First-principles data

rock-salt strontium selenide (space group Fm3̄m, No. 225), -1.6% uniaxial strain along [110]
functional: PBEsol
compression modulus: 47 GPa
lab value: unstrained SrSe (Fm-3m): bulk modulus = 46.7 GPa (298 K, isothermal)

SrHf₂Se₄ (space group P2/m, No. 10)
functional: r²SCAN+rVV10
calculated energy gap: 0.00 eV